First-principles data

* LaBaGe2 [Cmcm]: WC (remark: doubtful: it includes the strain energy of another functional's geometry) E_f -0.81 eV per atom
* InAgIrMg [P-42m]: vdW-DF-cx (remark: doubtful: it includes the strain energy of another functional's geometry) E_f -0.17 eV per atom
* Ga2Sr3O6 [I4/mmm]: r2SCAN meta-GGA ε_∞ (r2SCAN) 3.79
* MgCa2 [I4/mmm]: r2SCAN meta-GGA single-crystal elastic constant C11 35.5 GPa, single-crystal elastic constant C12 13.2 GPa, single-crystal elastic constant C13 20.0 GPa, single-crystal elastic constant C33 28.4 GPa, single-crystal elastic constant C44 23.2 GPa, single-crystal elastic constant C66 19.0 GPa
* Al6NaRb2F21 [C2], barium substitutional on rubidium (BaRb): r2SCAN with HSE06 band edges (remark: further charges may be stable; By its imaginary polar vibration the perfect crystal would distort at 0 K, and these numbers are for the undistorted form) trap level E_t − E_v (0/+) 8.31 eV, trap depth E_c − E_t (0/+) 1.26 eV
* SnGe4Te5 [Immm]: r2SCAN+rVV10 real dielectric function ε_1(633 nm) -35, imaginary part of the dielectric function at 633 nm 39
* FeTaB [P-62m], (20-21) surface: r2SCAN meta-GGA surface formation energy 3.39 J/m2
* NiTeF2 [P2/c], (3 0 -1) surface, outermost layer F, subsurface NiTe: r2SCAN+rVV10 local moment on the nickel atoms nearest the surface 1.65 Bohr magnetons
* Fe2CsSb2 [I4/mmm]: r2SCAN meta-GGA (remark: doubtful) E_f -0.06 eV per atom
* In2Pd4Mg3 [P-3m1]: HSE06 hybrid DFT calculated electronic band gap 0.00 eV
* V3Mo5 [P4/mmm]: mBEEF (remark: doubtful: it includes the strain energy of another functional's geometry) E_f -0.15 eV per atom
* IrScSr3O6 [R-3c]: r2SCAN meta-GGA vibrational Helmholtz free energy at 50 K 56 meV atom⁻¹, vibrational Helmholtz free energy at 100 K 54 meV atom⁻¹, vibrational Helmholtz free energy at 200 K 44 meV atom⁻¹, vibrational Helmholtz free energy at 298 K 25 meV atom⁻¹, vibrational Helmholtz free energy at 600 K -71 meV atom⁻¹, vibrational Helmholtz free energy at 1000 K -255 meV atom⁻¹
* Ga2Ru2Ca2C [C2/m]: r2SCAN meta-GGA real dielectric function ε_1(633 nm) 1.5, imaginary part of the dielectric function at 633 nm 15
* Ti3HfAs4 [P3m1]: r2SCAN meta-GGA interband contribution to ε_2 at 0.5 eV 51, interband contribution to ε_2 at 0.75 eV 44, interband contribution to ε_2 at 1 eV 36, interband contribution to ε_2 at 1.25 eV 33, interband contribution to ε_2 at 1.5 eV 23, interband contribution to ε_2 at 2 eV 16
* layered perovskite MgRb2F4, (0 0 1) surface, outermost layer RbF, subsurface MgF2, from the bulk band edges: r2SCAN meta-GGA surface ionization potential 6.42 eV
* Ni4As [I4/m]: r2SCAN meta-GGA perceptual lightness L* 79, colour parameter a* 1, CIELAB b* (+ yellow, − blue) 7, chroma C* 7
* Zr2LaNaN4 [R-3m], temperature: 300, bands: hse06, carriers: electrons, doping: 19: strained cells' levels (r2SCAN, without spin-orbit coupling) deformation potential Ξ of the conduction band 5.8 eV
* BaMn3P4O14 [P21/c]: r2SCAN+U average on-site force constant of Ba 95 N/m, average on-site force constant of Mn 133 N/m, average on-site force constant of P 1009 N/m, average on-site force constant of O 348 N/m
* Cu2Zn3 [P-3m1]: r2SCAN meta-GGA Cu-3d N(E_F) per eV per Cu atom 0.070, Zn-3d N(E_F) per eV per Zn atom 0.008
* SrBaSTe [R3m]: optB88-vdW lowest q = 0 optical phonon frequency ν_opt (minus sign if imaginary) 80.64 1/cm
* telluronevskite (Bi3TeSe2): r2SCAN+rVV10 shortest Bi–Se distance 2.89 Å, shortest Bi–Bi distance 3.01 Å, shortest Bi–Te distance 3.04 Å
* PtPd12Fe6 [R-3]: r2SCAN meta-GGA E_f -0.12 eV per atom
* trigonal selenium, sulfur substitutional (SSe): r2SCAN+rVV10 with HSE06 band edges zero-phonon energy for hole capture at a centre of charge -2 1.08 eV, reorganisation energy λ for hole capture by a centre of charge -2 0.34 eV, mean phonon energy E_ph for capture of a hole by the -2 charge state 10 meV, lower limit of the Huang-Rhys parameter for hole capture at q = -2 33.5, classical barrier for nonradiative hole capture in charge state -2 0.40 eV, vertical emission energy for radiative hole capture by the -2 state 0.74 eV
* PbSeO4 [P21/c]: r2SCAN meta-GGA shear modulus G 23.7 GPa, Young's modulus 62.4 GPa, Poisson ratio 0.32, ρ 6.42 g cm⁻³, incompressibility K 56.1 GPa, universal anisotropic index 0.83 [experiment: density 6.37 g/cm³ (293 K)]
* C12H13ClN2O [Pmn21]: r2SCAN + SOC hole-band spin splitting 0.00 meV, energy separation of the spin-split conduction bands 0.00 meV
* andalusite-type Al2SiO5(001)/ruthenium(0001) interface: r2SCAN+rVV10 (remark: this method failed a lab check: a work of adhesion's change between two substrates) ideal work of separation 1.09 J/m2, effective work of adhesion min(W_sep, 2γ_metal) 1.09 J/m2, θ_c 132 degrees
* a-Zr12Si11.7Hf7.7Ti2O66.7: r2SCAN+rVV10 (remark: a learned potential made the glass) mass density 5.05 g cm⁻³
* Pd2Ti3Hf [P4mm]: r2SCAN meta-GGA single-crystal elastic constant C11 238 GPa, single-crystal elastic constant C12 89.7 GPa, single-crystal elastic constant C13 132 GPa, single-crystal elastic constant C33 168 GPa, single-crystal elastic constant C44 82.2 GPa, single-crystal elastic constant C66 64.0 GPa
* VHfCa2O6 [P21/c]: r2SCAN+U average on-site force constant of Ca 117 N/m, average on-site force constant of Hf 383 N/m, average on-site force constant of V 348 N/m, average on-site force constant of O 188 N/m
* Na3YBr6 [P21/c]: r2SCAN+rVV10 electron density-of-states effective mass 8.5 mₑ, effective density of states for electrons at T = 300 K 6.3e+20 per cm³, energy of the next conduction band above the lowest one 0.00 eV, hole eff. mass 2.5 mₑ, m_h* (DOS) 3.1 mₑ, N_v at 300 K 1.4e+20 per cm³
* Ir3Ti5 [P63/mcm]: r2SCAN meta-GGA net spin magnetic moment including spin–orbit interaction 0.81 μB per formula unit
* boron nitride (110) (zinc blende type)/cobalt(0001) interface: r2SCAN+rVV10 with HSE06 band edges Schottky barrier Φ_n 3.04 eV